With r2SCAN meta-GGA, we obtain for Au₄Mg [I4/m] an elastic constant (C11) of 170 GPa, an elastic constant (C12) of 109 GPa, an elastic constant (C13) of 117 GPa, an elastic constant (C33) of 163 GPa, an elastic constant (C44) of 41.5 GPa and an elastic constant (C66) of 29.5 GPa. With r2SCAN meta-GGA, we obtain for Zr₂HfSc₃N₆ [C2/m] an elastic constant (C44) of 181 GPa, an elastic constant (C55) of 180 GPa, an elastic constant (C66) of 180 GPa, an elastic constant (C15) of -8.9 GPa, an elastic constant (C25) of 9.6 GPa and an elastic constant (C35) of 1.0 GPa. Calculations on VRh4Zn3 [Pmmm] with r2SCAN meta-GGA yield an elastic constant (C11) of 254 GPa, an elastic constant (C12) of 171 GPa, an elastic constant (C13) of 188 GPa, an elastic constant (C22) of 302 GPa, an elastic constant (C23) of 126 GPa and an elastic constant (C33) of 300 GPa. Calculations on Zn₄CuCa₅ [P4/mmm] with r2SCAN meta-GGA yield an elastic constant (C11) of 58.3 GPa, an elastic constant (C12) of 27.7 GPa, an elastic constant (C13) of 26.7 GPa, an elastic constant (C33) of 57.6 GPa, an elastic constant (C44) of 27.0 GPa and an elastic constant (C66) of 29.8 GPa. Calculations on C₁₂H₁₉Ga [P-1] with r2SCAN+rVV10 yield an elastic constant (C24) of 0.5 GPa, an elastic constant (C25) of 0.3 GPa, an elastic constant (C26) of 0.3 GPa, an elastic constant (C34) of -0.1 GPa, an elastic constant (C35) of -2.1 GPa and an elastic constant (C36) of -0.9 GPa. With r2SCAN+rVV10, we obtain for MgSrBaAsP [Cmc2₁] an elastic constant (C44) of 21.2 GPa, an elastic constant (C55) of 34.8 GPa and an elastic constant (C66) of 27.9 GPa. Calculations on Al₈Pd₄Ca [I4/mmm] with r2SCAN meta-GGA yield an elastic constant (C11) of 251 GPa, an elastic constant (C12) of 64.7 GPa, an elastic constant (C13) of 60.3 GPa, an elastic constant (C33) of 243 GPa, an elastic constant (C44) of 62.8 GPa and an elastic constant (C66) of 66.6 GPa. With r2SCAN+rVV10, we obtain for TlSbP₂S₆ [P2₁] an elastic constant (C46) of 3.1 GPa.